Computed values

[GGA-PBEsol] chromium aluminum carbide MAX phase (P6₃/mmc, #194): net magnetic moment = 0.00 μB per formula unit
[LDA (VWN)] Fe4Pd6ZnAg (I4/mmm) (remark: another spin order may be lower): net magnetic moment = 13.47 μB per formula unit
[GGA-PBEsol] Fe2CoPt3Ni2 (Pmmm) (remark: another spin order may be lower): total spin moment per formula unit = 10.35 μB
[r²SCAN+U] As₂CrO₇ (C2/c, #15) (remark: the magnetic order is undecided): magnetic moment per formula unit = 2.0 μB
[r²SCAN] Fe₁₀Sn₅Ta₂Ti₃ (I4/mmm, #139): net magnetic moment = 0.00 μB/formula unit
[r²SCAN+U] CrLiNi₂O₄ (I4/mmm, #139): total magnetic moment = 0.00 μB/formula unit
[r²SCAN+rVV10] CaNiIn2 (Cmcm): net magnetisation = 0.00 μB per formula unit
[r²SCAN+D4] Bi2O2(TeO3) (Aem2): total spin moment = 0.00 μB/formula unit
[r²SCAN+rVV10] As₂Be₂O₇ (R3̄, #148): total magnetic moment = 0.00 μB/formula unit
[r²SCAN+U] Ga₂O₄V (Imma, #74): total magnetic moment = 0.00 μB per formula unit
[r²SCAN] Ba₁₄KLaO₄₀Sc₁₆ (Pm, #6): total magnetic moment = 0.00 μB per formula unit
[r²SCAN+rVV10] AlFeRu₂ (Fm3̄m, #225): magnetic moment per formula unit = 0.00 μB
[HSE] C₂Ge₂Mn₃Ta (P3m1, #156) (remark: another spin order may be lower): total spin moment = 10.28 μB per formula unit
[DFT-LDA] Sm2Te3 (Pnma) (remark: other calculations of this phase find no net moment): total spin moment = 10.57 μB/formula unit
[r²SCAN] SiTi₂Zn₃ (Fmmm, #69) (remark: the magnetic order is undecided): net moment per formula unit = 0.00 μB
[r²SCAN+rVV10] W3Te2Se4 (C2/c): magnetic moment = 0.00 μB per formula unit
[GGA-PBE] Mn2CoNi (P4/mmm): magnetic moment = 8.83 μB per formula unit
[r²SCAN] La₂O₂Zn (I4/mmm, #139): total spin moment = 0.00 μB/formula unit
[r²SCAN] CaPd₃ (Pm3̄m, #221): net moment per formula unit = 0.00 μB
[r²SCAN+rVV10] Ca₂HgSe₄Zn (I4̄2m, #121): magnetic moment per formula unit = 0.00 μB
[r²SCAN] Ag₅CsTe₄ (P2/c, #13): net magnetisation = 0.00 μB per formula unit
[GGA-PBEsol] BaMoO₃ (Cmcm, #63) (remark: another spin order may be lower): net magnetic moment = 1.27 μB/formula unit
[rVV10] CoNiS₂ (P4̄m2, #115): total magnetic moment per formula unit = 0.00 μB
[r²SCAN] SnSrTe₂ (Pmn2₁, #31): net magnetisation = 0.00 μB per formula unit